Calculated properties

When Ba3Sr4B3O9F5 (space group P63mc, #186) is calculated with r²SCAN, the quadrupole coupling size (B) is 2.54 MHz and the highest NQR line (B) is 1.27 MHz. We ran r²SCAN on ScNbP2O12S (space group Cc, #9) and found that its quadrupole coupling size (Nb) is 62.4 MHz, its highest NQR line (Nb) is 10.2 MHz, its field gradient Vzz (S) is -2.45 ×10²¹ V/m², its field gradient's asymmetry (S) is 0.49, its quadrupole coupling size (S) is 4.11 MHz and its highest NQR line (S) is 2.14 MHz. We ran r²SCAN on VPdCaO5 (space group P-1, #2) and found that its quadrupole coupling size (V) is 3.81 MHz and its highest NQR line (V) is 0.730 MHz. We ran r²SCAN on GaV2Ti (space group Cmcm, #63) and found that its quadrupole coupling size (Ga) is 30.6 MHz and its highest NQR line (Ga) is 15.3 MHz. When In2ZnAg3 (space group C2/c, #15) is calculated with r²SCAN, the quadrupole coupling size (In) is 128 MHz and the highest NQR line (In) is 20.7 MHz. When RbHg2TcBr8 (space group P-1) is calculated with r2SCAN+rVV10, the quadrupole coupling size (Tc) is 51.8 MHz and the highest NQR line (Tc) is 8.61 MHz. When GaCu3Ca2 (space group P63/mmc, #194) is calculated with r²SCAN, the quadrupole coupling size (Cu) is 14.9 MHz, the highest NQR line (Cu) is 8.48 MHz, the field gradient Vzz (Ga) is 2.31 ×10²¹ V/m², the field gradient's asymmetry (Ga) is 0.00, the quadrupole coupling size (Ga) is 9.57 MHz and the highest NQR line (Ga) is 4.78 MHz. When CuSr3 (space group P63/mcm, #193) is calculated with r2SCAN+rVV10, the quadrupole coupling size (Cu) is 5.87 MHz and the highest NQR line (Cu) is 2.94 MHz. We ran r²SCAN on HfZrCu2Si4 (space group P4mm) and found that its quadrupole coupling size (Zr) is 2.65 MHz, its highest NQR line (Zr) is 0.794 MHz, its field gradient Vzz (Cu) is 0.79 ×10²¹ V/m², its field gradient's asymmetry (Cu) is 0.25, its quadrupole coupling size (Cu) is 4.20 MHz and its highest NQR line (Cu) is 2.12 MHz. We ran r²SCAN on ZnPd2Mg2 (space group Immm, #71) and found that its quadrupole coupling size (Pd) is 202 MHz, its highest NQR line (Pd) is 58.6 MHz, its field gradient Vzz (Zn) is 8.75 ×10²¹ V/m², its field gradient's asymmetry (Zn) is 0.86, its quadrupole coupling size (Zn) is 25.8 MHz and its highest NQR line (Zn) is 6.99 MHz. We ran r²SCAN on Ba3Li2NaH9 (space group P-3m1, #164) and found that its quadrupole coupling size (Li) is 0.0056 MHz and its highest NQR line (Li) is 0.0028 MHz. We ran r2SCAN+U on VCoMg6O8 (space group P4/mmm, #123) and found that its quadrupole coupling size (V) is 0.851 MHz and its highest NQR line (V) is 0.177 MHz. We ran r²SCAN on Zn2Mg6Ba (space group P4/mmm, #123) and found that its quadrupole coupling size (Zn) is 1.95 MHz and its highest NQR line (Zn) is 0.585 MHz. When Pd2PrGe (space group Pnma, #62) is calculated with r²SCAN, the quadrupole coupling size (Ge) is 24.0 MHz and the highest NQR line (Ge) is 3.69 MHz. When LaPuZn2Sb2O2 (space group P4mm) is calculated with r²SCAN, the quadrupole coupling size (Zn) is 3.38 MHz, the highest NQR line (Zn) is 0.919 MHz, the field gradient Vzz (O) is -0.85 ×10²¹ V/m², the field gradient's asymmetry (O) is 0.48, the quadrupole coupling size (O) is 0.528 MHz and the highest NQR line (O) is 0.152 MHz. When AgHf2ScN (space group P4/mmm, #123) is calculated with r²SCAN, the quadrupole coupling size (N) is 0.177 MHz and the highest NQR line (N) is 0.133 MHz. When In3Sr2Ge2 (space group C2/m, #12) is calculated with r²SCAN, the quadrupole coupling size (Ge) is 30.5 MHz and the highest NQR line (Ge) is 4.83 MHz. When Cd2LaCsCl8 (space group P-1, #2) is calculated with r2SCAN+rVV10, the quadrupole coupling size (La) is 39.8 MHz, the highest NQR line (La) is 8.25 MHz, the field gradient Vzz (Cd) is 5.56 ×10²¹ V/m² and the field gradient's asymmetry (Cd) is 0.72. When SnRbCs2Sb2 (space group Ibam, #72) is calculated with r2SCAN+rVV10, the quadrupole coupling size (Sb) is 387 MHz and the highest NQR line (Sb) is 110 MHz. When BaMnSn2Br8 (space group P-1) is calculated with r2SCAN+U+rVV10, the quadrupole coupling size (Mn) is 14.7 MHz, the highest NQR line (Mn) is 3.93 MHz, the field gradient Vzz (Sn) is -13.6 ×10²¹ V/m² and the field gradient's asymmetry (Sn) is 0.25. We ran r²SCAN on V4MoSb4 (space group I4/m) and found that its quadrupole coupling size (Mo) is 2.84 MHz, its highest NQR line (Mo) is 0.851 MHz, its field gradient Vzz (Sb) is -15.3 ×10²¹ V/m², its field gradient's asymmetry (Sb) is 0.25, its quadrupole coupling size (Sb) is 201 MHz and its highest NQR line (Sb) is 59.6 MHz. When Au4CuPd2 (space group C2/m, #12) is calculated with r²SCAN, the quadrupole coupling size (Cu) is 4.53 MHz and the highest NQR line (Cu) is 2.28 MHz. We ran r²SCAN on BaCu2Ga (space group Pmmn) and found that its quadrupole coupling size (Cu) is 33.4 MHz, its highest NQR line (Cu) is 16.8 MHz, its field gradient Vzz (Ga) is 3.45 ×10²¹ V/m², its field gradient's asymmetry (Ga) is 0.78, its quadrupole coupling size (Ga) is 14.2 MHz and its highest NQR line (Ga) is 7.81 MHz. When TiZr2HfO (space group P4/mmm, #123) is calculated with r²SCAN, the quadrupole coupling size (Zr) is 7.94 MHz, the highest NQR line (Zr) is 2.35 MHz, the field gradient Vzz (Ti) is -1.20 ×10²¹ V/m², the field gradient's asymmetry (Ti) is 0.00, the quadrupole coupling size (Ti) is 7.18 MHz and the highest NQR line (Ti) is 1.54 MHz.